First-principles data

DFT-r2SCAN run on Sc2AsP (R-3m) finished: energy above hull = 3 meV/atom, cohesive energy = 5.22 eV/atom, states at Fermi level = 0.11 per eV per atom, unenhanced Sommerfeld coefficient = 1.04 mJ/(mol K²), density = 4.14 g/cm³
DFT-r2SCAN run on CrMo₆W (P4/mmm) finished: energy above hull = 70 meV/atom, cohesive energy = 5.59 eV/atom, states at Fermi level = 0.51 per eV per atom, unenhanced Sommerfeld coefficient = 9.52 mJ/(mol K²), density = 11.04 g/cm³, formation energy with spin-orbit coupling = 0.071 eV/atom
DFT-r2SCAN run on Mo₂NbTa₃ (P4/mmm) finished: energy above hull = 17 meV/atom, cohesive energy = 7.06 eV/atom, states at Fermi level = 0.94 per eV per atom, unenhanced Sommerfeld coefficient = 13.32 mJ/(mol K²), density = 13.39 g/cm³, formation energy with spin-orbit coupling = -0.139 eV/atom
DFT-r2SCAN run on hexagonal GdSi₂ finished: energy above hull = 46 meV/atom, cohesive energy = 5.03 eV/atom, states at Fermi level = 0.34 per eV per atom, unenhanced Sommerfeld coefficient = 2.37 mJ/(mol K²), density = 6.12 g/cm³ [experimental value: GdSi2 (tetragonal, I41/amd): density 6.19 g/cm³ (theoretical density)]
DFT-r2SCAN run on As₃Mn₄Sb (P-6m2) finished: energy above hull = 27 meV/atom, cohesive energy = 3.37 eV/atom, states at Fermi level = 0.42 per eV per atom, unenhanced Sommerfeld coefficient = 7.84 mJ/(mol K²), density = 6.36 g/cm³, formation energy with spin-orbit coupling = -0.366 eV/atom
r²SCAN+rVV10 run on BaBrEuP (R3m) finished: energy above hull = 23 meV/atom, cohesive energy = 4.23 eV/atom, states at Fermi level = 0.40 per eV per atom, unenhanced Sommerfeld coefficient = 3.72 mJ/(mol K²), density = 5.12 g/cm³
DFT-r2SCAN run on Y4HfAs5 (I4/m) finished: energy above hull = 14 meV/atom, cohesive energy = 5.39 eV/atom, states at Fermi level = 0.20 per eV per atom, unenhanced Sommerfeld coefficient = 4.6 mJ/(mol K²), density = 6.44 g/cm³, formation energy with spin-orbit coupling = -1.669 eV/atom
DFT-r2SCAN run on Ca2NiIn3 (Pmm2) finished: energy above hull = 101 meV/atom, cohesive energy = 3.06 eV/atom, states at Fermi level = 0.51 per eV per atom, unenhanced Sommerfeld coefficient = 7.20 mJ/(mol K²), density = 5.44 g/cm³
DFT-r2SCAN run on Ca₂RhSn₂ (C2/m) finished: energy above hull = 11 meV/atom, cohesive energy = 3.96 eV/atom, states at Fermi level = 0.59 per eV per atom, unenhanced Sommerfeld coefficient = 6.95 mJ/(mol K²), density = 5.48 g/cm³, formation energy with spin-orbit coupling = -0.739 eV/atom
DFT-r2SCAN run on Co₇Nb₂ (Fmmm) finished: energy above hull = 11 meV/atom, cohesive energy = 5.15 eV/atom, states at Fermi level = 1.00 per eV per atom, unenhanced Sommerfeld coefficient = 21.15 mJ/(mol K²), density = 9.03 g/cm³
DFT-r2SCAN run on GeRuTa (Ima2) finished: energy above hull = 37 meV/atom, cohesive energy = 6.45 eV/atom, states at Fermi level = 0.51 per eV per atom, unenhanced Sommerfeld coefficient = 3.57 mJ/(mol K²), density = 12.88 g/cm³, formation energy with spin-orbit coupling = -0.409 eV/atom
DFT-r2SCAN run on CEuRh₃ (Pm-3m) finished: energy above hull = 24 meV/atom, cohesive energy = 5.50 eV/atom, states at Fermi level = 1.37 per eV per atom, unenhanced Sommerfeld coefficient = 16.20 mJ/(mol K²), density = 10.71 g/cm³
r²SCAN+rVV10 run on CaSb (P6₃/mmc) finished: energy above hull = 0.0 meV/atom, cohesive energy = 3.59 eV/atom, states at Fermi level = 0.28 per eV per atom, unenhanced Sommerfeld coefficient = 1.34 mJ/(mol K²), density = 4.20 g/cm³, formation energy with spin-orbit coupling = -1.088 eV/atom
DFT-r2SCAN run on AgCu₃ (C2/m) finished: energy above hull = 100 meV/atom, cohesive energy = 3.54 eV/atom, states at Fermi level = 0.28 per eV per atom, unenhanced Sommerfeld coefficient = 2.60 mJ/(mol K²), density = 9.53 g/cm³
DFT-r2SCAN run on CLa₆N₂O₃ (C2/m) finished: energy above hull = 12 meV/atom, cohesive energy = 6.25 eV/atom, states at Fermi level = 0.23 per eV per atom, unenhanced Sommerfeld coefficient = 6.6 mJ/(mol K²), density = 6.99 g/cm³
DFT-r2SCAN run on Hg₂Y (P6/mmm) finished: energy above hull = 8 meV/atom, cohesive energy = 2.18 eV/atom, states at Fermi level = 0.52 per eV per atom, unenhanced Sommerfeld coefficient = 3.72 mJ/(mol K²), density = 11.38 g/cm³, formation energy with spin-orbit coupling = -0.576 eV/atom
DFT-r2SCAN run on CoRuTaZn (F-43m) finished: energy above hull = 25 meV/atom, cohesive energy = 5.40 eV/atom, states at Fermi level = 0.13 per eV per atom, unenhanced Sommerfeld coefficient = 1.20 mJ/(mol K²), density = 12.43 g/cm³, formation energy with spin-orbit coupling = -0.295 eV/atom
DFT-r2SCAN run on Mg14CrSn (Amm2) finished: energy above hull = 61 meV/atom, cohesive energy = 1.91 eV/atom, states at Fermi level = 0.39 per eV per atom, unenhanced Sommerfeld coefficient = 14.6 mJ/(mol K²), density = 2.41 g/cm³, formation energy with spin-orbit coupling = 0.012 eV/atom
DFT-r2SCAN run on AgAu₄ (I4/m) finished: energy above hull = 4 meV/atom, cohesive energy = 3.36 eV/atom, states at Fermi level = 0.26 per eV per atom, unenhanced Sommerfeld coefficient = 3.05 mJ/(mol K²), density = 17.02 g/cm³, formation energy with spin-orbit coupling = -0.042 eV/atom
DFT-r2SCAN run on NbSn₄Ti (I4/mcm) finished: energy above hull = 48 meV/atom, cohesive energy = 4.16 eV/atom, states at Fermi level = 0.65 per eV per atom, unenhanced Sommerfeld coefficient = 9.12 mJ/(mol K²), density = 7.53 g/cm³, formation energy with spin-orbit coupling = -0.134 eV/atom
DFT-r2SCAN run on Ba₆CuIr (R-3) finished: energy above hull = 50 meV/atom, cohesive energy = 3.01 eV/atom, states at Fermi level = 0.82 per eV per atom, unenhanced Sommerfeld coefficient = 15.44 mJ/(mol K²), density = 4.45 g/cm³, formation energy with spin-orbit coupling = -0.095 eV/atom
DFT-r2SCAN run on Ca₂Cu₂Pd (Immm) finished: energy above hull = 34 meV/atom, cohesive energy = 3.55 eV/atom, states at Fermi level = 0.43 per eV per atom, unenhanced Sommerfeld coefficient = 5.05 mJ/(mol K²), density = 5.20 g/cm³
DFT-r2SCAN run on CdCu₃F₁₂K₄ (Im-3m) finished: energy above hull = 32 meV/atom, cohesive energy = 3.77 eV/atom, states at Fermi level = 0.15 per eV per atom, unenhanced Sommerfeld coefficient = 7.2 mJ/(mol K²), density = 4.13 g/cm³
DFT-r2SCAN run on BaCoGa₄ (Pmma) finished: energy above hull = 81 meV/atom, cohesive energy = 3.36 eV/atom, states at Fermi level = 0.41 per eV per atom, unenhanced Sommerfeld coefficient = 5.76 mJ/(mol K²), density = 6.54 g/cm³